Simulation summary

Ca₄O₁₀Ti₃ in I4/mmm by HSE06 → calculated band gap 3.4 eV
Cu₂HgS₂Se₂Sn in C2 by r²SCAN + SOC (remark: The undoped crystal's own electrons and holes change the coefficient by 10 μV/K or more up to 10¹⁹ per cm³ at 300 K, up to 10²⁰ at 600 K and up to 10²⁰ at 900 K, and the second set's often at heavier doping and lower temperature too. Those values, of which some even have their sign reversed, hang on the gap, and on giving electrons and holes the same relaxation time. r2SCAN can close a real gap. HSE06 gives these bands a gap of 0.49 eV) → smallest principal value of intrinsic σ/τ at room temperature 0.70 ×10¹⁸ per Ω m s, smallest principal value of intrinsic σ/τ at 600 K 2.0 ×10¹⁸ per Ω m s, smallest principal value of intrinsic σ/τ at 900 K 4.0 ×10¹⁸ per Ω m s
Br₆HfLi₂ in P-31m by HSE06+D3 → calculated band gap 4.5 eV
BiTe₅Y₅ in C2/m by r²SCAN+rVV10 → plasma energy 3.32 eV, root-mean-square Fermi velocity 6.44 ×10⁵ m/s, resistivity–mean free path product (ρλ) 29.7 ×10⁻¹⁶ Ω m², minimum plasma frequency 2.94 eV, maximum plasma frequency 3.62 eV, best-axis ρλ 25.8 ×10⁻¹⁶ Ω m²
AgNb₂S₄ in P3m1 by r²SCAN+rVV10 → calculated monolayer band gap 0.00 eV
Cl₂ErI in C2/m by r²SCAN+rVV10 shifted to the HSE06 gap (remark: 4f levels left out) → photon energy at which the direct absorption coefficient reaches 1 μm⁻¹ 4.80 eV, calculated E_onset − E_g 0.29 eV, photon energy at which the direct absorption coefficient reaches 10 μm⁻¹ 4.88 eV, α at 589 nm (direct transitions only) 0.00 per μm, ideal solar cell efficiency for a 0.5 μm thick absorber with direct absorption only 0.0 %
Al₆InP₇ in R3m by PBEsol → static dielectric constant ε_0 11
Hf₃In₂Ti₃ in C222 by r²SCAN+D3(BJ)-ATM → formation energy per atom -0.2 eV/atom
L12 In₃U by r2SCAN → mass per unit volume 9.74 g/cm3, energy above the lowest-energy combination of other phases -126 meV per atom, cohesive energy per atom 3.47 eV/atom, Fermi-level density of states 0.46 per eV per atom
Pd₆Sb₂Sc in C2/m by r2SCAN → DOS at E_F 0.41 per eV per atom
GdO₈V₂Y in I-4m2 by r2SCAN (remark: without LO-TO splitting) → highest optical phonon frequency at Γ 910 1/cm
Li4Y3PaTe8 in R-3m by r²SCAN+rVV10 → magnitude of the spin contribution to the protactinium magnetic moment in the presence of SOC 1.18 μB